Simulation summary

MnFe5Pt6 (space group Cmmm) | r2SCAN | distance to the convex hull 21 meV per atom | cohesive energy (E_coh) 5.44 eV atom⁻¹ | total DOS at the Fermi energy 0.50 per eV per atom | bare Sommerfeld coefficient 14.2 mJ/(mol K²) | ρ_calc 14.83 g/cm³ | formation energy with SOC -0.374 eV atom⁻¹
Ca6Te5 (space group No. 12) | r2SCAN+rVV10 | constant-volume heat capacity (Cv, 50 K) 117 J/(mol K) | constant-volume heat capacity (Cv, 100 K) 208 J/(mol K) | constant-volume heat capacity (Cv, 200 K) 254 J/(mol K) | constant-volume heat capacity (Cv, 298 K) 265 J/(mol K) | constant-volume heat capacity (Cv, 600 K) 272 J/(mol K) | constant-volume heat capacity (Cv, 1000 K) 274 J/(mol K)
Sc3CuAl3Si2 (space group No. 189) | r2SCAN | distance to the convex hull 0.0 meV per atom | cohesive energy (E_coh) 4.67 eV atom⁻¹ | total DOS at the Fermi energy 0.44 per eV per atom | bare Sommerfeld coefficient 9.27 mJ/(mol K²) | ρ_calc 3.70 g/cm³
Sc2Ag3Ge3 (space group No. 38) | PET-MAD, harmonic, on a structure that the potential relaxed and DFT didn't | MLIP ratio of the top to the bottom of the first phonon gap (1 if gapless) 1 | zero-point vibrational energy (ZPVE) from a machine-learning interatomic potential 25.9 meV per atom | harmonic lattice entropy at 298 K from ML force field phonons 302.4 J/(mol K)
Pd3NiAu2 (space group P4/mmm), on the lattice of Pd3NiCu2 | PBEsol+DMFT | γ 26.874 mJ/(mol K²)
CuSeO4 (space group C2/c) | r2SCAN | constant-volume heat capacity (Cv, 50 K) 21.6 J/(mol K) | constant-volume heat capacity (Cv, 100 K) 49.2 J/(mol K) | constant-volume heat capacity (Cv, 200 K) 86.4 J/(mol K) | constant-volume heat capacity (Cv, 298 K) 108.6 J/(mol K) | constant-volume heat capacity (Cv, 600 K) 135.6 J/(mol K) | constant-volume heat capacity (Cv, 1000 K) 144.0 J/(mol K)
LaPdAg (space group Pmma) | r2SCAN | distance to the convex hull 51 meV per atom | cohesive energy (E_coh) 4.22 eV atom⁻¹ | total DOS at the Fermi energy 0.60 per eV per atom | bare Sommerfeld coefficient 4.26 mJ/(mol K²) | ρ_calc 8.24 g/cm³
amorphous Fe70Co20B10 | r2SCAN (remark: a learned potential made the glass; some cells are partly ordered) | lattice vibrational entropy at 300 K 3.32 k_B per atom | zero-point energy (ZPE) 42.0 meV per atom
TiRhSi (space group No. 62) | r2SCAN | constant-volume heat capacity (Cv, 50 K) 11.7 J/(mol K) | constant-volume heat capacity (Cv, 100 K) 34.8 J/(mol K) | constant-volume heat capacity (Cv, 200 K) 58.2 J/(mol K) | constant-volume heat capacity (Cv, 298 K) 66.3 J/(mol K) | constant-volume heat capacity (Cv, 600 K) 72.6 J/(mol K) | constant-volume heat capacity (Cv, 1000 K) 74.1 J/(mol K)
LaRhGe2 (space group No. 63) | r2SCAN | constant-volume heat capacity (Cv, 50 K) 37.6 J/(mol K) | constant-volume heat capacity (Cv, 100 K) 71.2 J/(mol K) | constant-volume heat capacity (Cv, 200 K) 90.8 J/(mol K) | constant-volume heat capacity (Cv, 298 K) 95.6 J/(mol K) | constant-volume heat capacity (Cv, 600 K) 98.8 J/(mol K) | constant-volume heat capacity (Cv, 1000 K) 99.2 J/(mol K)
Sc2NiPtGa4 (space group No. 38) | r2SCAN | distance to the convex hull 11 meV per atom | cohesive energy (E_coh) 4.53 eV atom⁻¹ | total DOS at the Fermi energy 0.36 per eV per atom | bare Sommerfeld coefficient 6.72 mJ/(mol K²) | ρ_calc 8.01 g/cm³ | formation energy with SOC -0.806 eV atom⁻¹
MnGe2O6 (space group No. 136) | r2SCAN+U | constant-volume heat capacity (Cv, 50 K) 8.1 J/(mol K) | constant-volume heat capacity (Cv, 100 K) 41.4 J/(mol K) | constant-volume heat capacity (Cv, 200 K) 108.9 J/(mol K) | constant-volume heat capacity (Cv, 298 K) 152.1 J/(mol K) | constant-volume heat capacity (Cv, 600 K) 200.7 J/(mol K) | constant-volume heat capacity (Cv, 1000 K) 215.1 J/(mol K)